## La₄Ga₂N (I4/mmm)
HSE06 results
volume of the conventional unit cell: 394.7 Å³
number of atoms in the cell: 14

## Sb₂O₃ (P3̄m1)
r²SCAN results
cell volume (5 atoms): 70.08 Å³

## Rh₆Al₅Ga₃ (Pm)
SevenNet-l3i5 (machine-learned potential) results
unit cell volume (14 atoms): 211.9 Å³

## Fe₃Co₄ (I4/mmm)
MEAM (force field) results
conventional cell volume: 162.0 Å³
number of atoms in the cell: 14

## spinel LiTi₂O₄ (Fd3̄m)
AM05 results
unit cell volume (56 atoms): 584.6 Å³

## Hf₈Ru₃Au (P4/mmm)
HSE06 results
unit cell volume: 228.9 Å³
number of atoms in the cell: 12
volume per atom: 19.07 Å³

## BiGaGe₇O₁₈ (P4₂nm)
r²SCAN results
unit cell volume (Z = 2): 530.8 Å³
volume per atom: 9.830 Å³

## GeSnO₄ (P2₁/c)
r²SCAN results
cell volume V (12 atoms): 128.1 Å³
volume per atom: 10.68 Å³